Simulation summary

## monoclinic hafnium(IV) oxide, nearest-neighbor Sn$_\text{Hf}$–La$_\text{Hf}$ pair
PBE0 results
pairing energy (energy released on pairing) for La$_\text{Hf}^{0}$ + Sn$_\text{Hf}^{0}$ ⇌ (La$_\text{Hf}$–Sn$_\text{Hf}$)$^{0}$: 0.45 eV
pairing energy (energy released on pairing) for La$_\text{Hf}^{-}$ + Sn$_\text{Hf}^{0}$ ⇌ (La$_\text{Hf}$–Sn$_\text{Hf}$)$^{-}$: 0.21 eV
pairing energy (energy released on pairing) for La$_\text{Hf}^{-}$ + Sn$_\text{Hf}^{2-}$ ⇌ (La$_\text{Hf}$–Sn$_\text{Hf}$)$^{3-}$: -0.14 eV